r²SCAN gives MgPdZn2 (space group Pmmn) an energy above hull (E_hull) of 36 meV per atom, an atomization energy per atom of 2.61 eV atom⁻¹, a total density of states (TDOS) at EF of 0.29 per eV per atom, a band value of the electronic specific heat coefficient of 2.72 mJ/(mol K²) and a ρ of 7.28 g/cm³.

r²SCAN predicts that Au8Al2Si (space group Immm) has an energy above hull (E_hull) of 67 meV per atom, an atomization energy per atom of 3.69 eV atom⁻¹, a total density of states (TDOS) at EF of 0.27 per eV per atom, a band value of the electronic specific heat coefficient of 7.2 mJ/(mol K²), a ρ of 14.52 g/cm³ and a formation energy with SOC of -0.140 eV atom⁻¹.

r²SCAN predicts that BaCaAu2 (space group Amm2) has an energy above hull (E_hull) of 47 meV per atom, an atomization energy per atom of 3.51 eV atom⁻¹, a total density of states (TDOS) at EF of 0.65 per eV per atom, a band value of the electronic specific heat coefficient of 6.16 mJ/(mol K²), a ρ of 8.01 g/cm³ and a formation energy with SOC of -0.771 eV atom⁻¹.

r²SCAN predicts that Ti5Ga2Sn2 (space group P21/c) has an energy above hull (E_hull) of 82 meV per atom, an atomization energy per atom of 4.38 eV atom⁻¹, a total density of states (TDOS) at EF of 0.65 per eV per atom, a band value of the electronic specific heat coefficient of 13.77 mJ/(mol K²), a ρ of 6.28 g/cm³ and a formation energy with SOC of -0.420 eV atom⁻¹.

r²SCAN predicts that Ce2Ni21B6 (space group Fm-3m) has an energy above hull (E_hull) of 13 meV per atom, an atomization energy per atom of 5.24 eV atom⁻¹, a total density of states (TDOS) at EF of 0.75 per eV per atom, a band value of the electronic specific heat coefficient of 51.0 mJ/(mol K²) and a ρ of 8.80 g/cm³.

r2SCAN+rVV10 gives Ca2EuAsCl3 (space group P4/mmm) an energy above hull (E_hull) of 22 meV per atom, an atomization energy per atom of 4.31 eV atom⁻¹, a total density of states (TDOS) at EF of 0.019 per eV per atom, a band value of the electronic specific heat coefficient of 0.35 mJ/(mol K²) and a ρ of 3.53 g/cm³.

r²SCAN predicts that Mg5Sn2Ge2 (space group Cmce) has an energy above hull (E_hull) of 111 meV per atom, an atomization energy per atom of 2.70 eV atom⁻¹, a total density of states (TDOS) at EF of 0.17 per eV per atom, a band value of the electronic specific heat coefficient of 3.51 mJ/(mol K²), a ρ of 4.29 g/cm³ and a formation energy with SOC of -0.166 eV atom⁻¹.

r²SCAN gives YZr5N4 (space group C2/m) an energy above hull (E_hull) of 76 meV per atom, an atomization energy per atom of 6.71 eV atom⁻¹, a total density of states (TDOS) at EF of 0.37 per eV per atom, a band value of the electronic specific heat coefficient of 8.8 mJ/(mol K²) and a ρ of 6.59 g/cm³.

r2SCAN+U gives CrAm2O4 (space group I4/mmm) an energy above hull (E_hull) of 27 meV per atom, a total density of states (TDOS) at EF of 0.14 per eV per atom, a band value of the electronic specific heat coefficient of 2.31 mJ/(mol K²), a ρ of 11.05 g/cm³ and a formation energy with SOC of -2.921 eV atom⁻¹.

r²SCAN predicts that Au3Zn2Al2 (space group C2/m) has an energy above hull (E_hull) of 34 meV per atom, an atomization energy per atom of 3.22 eV atom⁻¹, a total density of states (TDOS) at EF of 0.29 per eV per atom, a band value of the electronic specific heat coefficient of 4.83 mJ/(mol K²), a ρ of 10.87 g/cm³ and a formation energy with SOC of -0.329 eV atom⁻¹.

r2SCAN+rVV10 predicts that Y2PdTe (space group R3m) has an energy above hull (E_hull) of 73 meV per atom, an atomization energy per atom of 5.08 eV atom⁻¹, a total density of states (TDOS) at EF of 0.32 per eV per atom, a band value of the electronic specific heat coefficient of 3.04 mJ/(mol K²), a ρ of 6.33 g/cm³ and a formation energy with SOC of -1.162 eV atom⁻¹.

r²SCAN gives Sc9Sn3N2 (space group P-3m1) an energy above hull (E_hull) of 17 meV per atom, an atomization energy per atom of 5.02 eV atom⁻¹, a total density of states (TDOS) at EF of 0.64 per eV per atom, a band value of the electronic specific heat coefficient of 21.0 mJ/(mol K²), a ρ of 4.88 g/cm³ and a formation energy with SOC of -1.052 eV atom⁻¹.

r²SCAN gives Pd2Ga (space group Pnma) an energy above hull (E_hull) of 0.0 meV per atom, an atomization energy per atom of 4.32 eV atom⁻¹, a total density of states (TDOS) at EF of 0.40 per eV per atom, a band value of the electronic specific heat coefficient of 2.82 mJ/(mol K²) and a ρ of 10.71 g/cm³.

r²SCAN gives HfNbN (space group P4/nmm) an energy above hull (E_hull) of 45 meV per atom, an atomization energy per atom of 7.09 eV atom⁻¹, a total density of states (TDOS) at EF of 0.49 per eV per atom, a band value of the electronic specific heat coefficient of 3.42 mJ/(mol K²), a ρ of 11.24 g/cm³ and a formation energy with SOC of -1.230 eV atom⁻¹.

r²SCAN predicts that CaAg2Al2 (space group P4/nmm) has an energy above hull (E_hull) of 53 meV per atom, an atomization energy per atom of 3.25 eV atom⁻¹, a total density of states (TDOS) at EF of 0.44 per eV per atom, a band value of the electronic specific heat coefficient of 5.25 mJ/(mol K²) and a ρ of 4.99 g/cm³.

r²SCAN gives CaNi12 (space group I4/mmm) an energy above hull (E_hull) of 43 meV per atom, an atomization energy per atom of 4.45 eV atom⁻¹, a total density of states (TDOS) at EF of 1.21 per eV per atom, a band value of the electronic specific heat coefficient of 37.2 mJ/(mol K²) and a ρ of 8.00 g/cm³.

r²SCAN gives La2Mg3Ag2 (space group C2/m) an energy above hull (E_hull) of 60 meV per atom, an atomization energy per atom of 2.87 eV atom⁻¹, a total density of states (TDOS) at EF of 0.74 per eV per atom, a band value of the electronic specific heat coefficient of 12.32 mJ/(mol K²) and a ρ of 5.10 g/cm³.

r²SCAN predicts that YMnC2 (space group P63/mmc) has an energy above hull (E_hull) of 38 meV per atom, an atomization energy per atom of 5.97 eV atom⁻¹, a total density of states (TDOS) at EF of 0.26 per eV per atom, a band value of the electronic specific heat coefficient of 2.48 mJ/(mol K²) and a ρ of 5.63 g/cm³.

r²SCAN predicts that Ag6GeO4(SeO4) (space group I41/amd) has an energy above hull (E_hull) of 0.0 meV per atom, an atomization energy per atom of 3.55 eV atom⁻¹, a total density of states (TDOS) at EF of 0.03 per eV per atom, a band value of the electronic specific heat coefficient of 1.1 mJ/(mol K²) and a ρ of 6.70 g/cm³.

r²SCAN predicts that SrYNi2Ge4 (space group Amm2) has an energy above hull (E_hull) of 20 meV per atom, an atomization energy per atom of 4.48 eV atom⁻¹, a total density of states (TDOS) at EF of 0.37 per eV per atom, a band value of the electronic specific heat coefficient of 7.04 mJ/(mol K²) and a ρ of 6.53 g/cm³.

r²SCAN gives Rh2PdSi (space group P4/mmm) an energy above hull (E_hull) of 79 meV per atom, an atomization energy per atom of 5.41 eV atom⁻¹, a total density of states (TDOS) at EF of 0.72 per eV per atom, a band value of the electronic specific heat coefficient of 6.80 mJ/(mol K²) and a ρ of 10.42 g/cm³.

r²SCAN gives Nb3CAs (space group Cmcm) an energy above hull (E_hull) of 7 meV per atom, an atomization energy per atom of 6.63 eV atom⁻¹, a total density of states (TDOS) at EF of 0.44 per eV per atom, a band value of the electronic specific heat coefficient of 5.25 mJ/(mol K²) and a ρ of 8.18 g/cm³.

r2SCAN+rVV10 gives KCeAgTe4 (space group Pmmn) an energy above hull (E_hull) of 0.0 meV per atom, an atomization energy per atom of 3.65 eV atom⁻¹, a total density of states (TDOS) at EF of 0.32 per eV per atom, a band value of the electronic specific heat coefficient of 5.25 mJ/(mol K²), a ρ of 6.19 g/cm³ and a formation energy with SOC of -1.021 eV atom⁻¹.

When PrTl3 (Pm-3m) is measured, the formation enthalpy is -43.77 kcal/mol, or -0.4745 eV/atom (AuCu3 type, 298 K, DTA). r²SCAN gives PrTl3 (space group Pm-3m) (remark: 4f levels left out) an energy above hull (E_hull) of 0.0 meV per atom, a total density of states (TDOS) at EF of 0.47 per eV per atom, a band value of the electronic specific heat coefficient of 4.48 mJ/(mol K²), a ρ of 11.19 g/cm³ and a formation energy with SOC of -0.429 eV atom⁻¹.

r²SCAN gives Rh2Ir3S8 (space group C2/m) an energy above hull (E_hull) of 93 meV per atom, an atomization energy per atom of 4.77 eV atom⁻¹, a total density of states (TDOS) at EF of 0.47 per eV per atom, a band value of the electronic specific heat coefficient of 14.4 mJ/(mol K²), a ρ of 7.80 g/cm³ and a formation energy with SOC of -0.467 eV atom⁻¹.

r²SCAN gives MnNi5Te (space group P4/mmm) an energy above hull (E_hull) of 108 meV per atom, an atomization energy per atom of 4.18 eV atom⁻¹, a total density of states (TDOS) at EF of 0.54 per eV per atom, a band value of the electronic specific heat coefficient of 8.96 mJ/(mol K²), a ρ of 8.54 g/cm³ and a formation energy with SOC of -0.062 eV atom⁻¹.

r²SCAN gives Rb2In7Bi (space group P-4m2) an energy above hull (E_hull) of 21 meV per atom, an atomization energy per atom of 2.30 eV atom⁻¹, a total density of states (TDOS) at EF of 0.40 per eV per atom, a band value of the electronic specific heat coefficient of 9.5 mJ/(mol K²), a ρ of 6.08 g/cm³ and a formation energy with SOC of -0.242 eV atom⁻¹.

r²SCAN predicts that GdCo2Si2 (space group I4/mmm) has an energy above hull (E_hull) of 0.0 meV per atom, an atomization energy per atom of 5.29 eV atom⁻¹, a total density of states (TDOS) at EF of 0.40 per eV per atom, a band value of the electronic specific heat coefficient of 4.75 mJ/(mol K²) and a ρ of 7.53 g/cm³.

r²SCAN predicts that Pd6Cu2Si (space group P42/mnm) has an energy above hull (E_hull) of 0.0 meV per atom, an atomization energy per atom of 4.45 eV atom⁻¹, a total density of states (TDOS) at EF of 0.30 per eV per atom, a band value of the electronic specific heat coefficient of 6.48 mJ/(mol K²) and a ρ of 10.61 g/cm³.

r²SCAN gives Ca2MgZn3Sn4 (space group P-4m2) an energy above hull (E_hull) of 54 meV per atom, an atomization energy per atom of 2.68 eV atom⁻¹, a total density of states (TDOS) at EF of 0.21 per eV per atom, a band value of the electronic specific heat coefficient of 4.8 mJ/(mol K²), a ρ of 5.35 g/cm³ and a formation energy with SOC of -0.348 eV atom⁻¹.

r²SCAN gives VCrCoSi (space group F-43m) an energy above hull (E_hull) of 88 meV per atom, an atomization energy per atom of 4.71 eV atom⁻¹, a total density of states (TDOS) at EF of 0.03 per eV per atom, a band value of the electronic specific heat coefficient of 0.24 mJ/(mol K²) and a ρ of 7.02 g/cm³.

r²SCAN gives Ni5Zn2Sn (space group I4/mmm) an energy above hull (E_hull) of 22 meV per atom, an atomization energy per atom of 3.86 eV atom⁻¹, a total density of states (TDOS) at EF of 0.46 per eV per atom, a band value of the electronic specific heat coefficient of 8.72 mJ/(mol K²), a ρ of 9.35 g/cm³ and a formation energy with SOC of -0.172 eV atom⁻¹.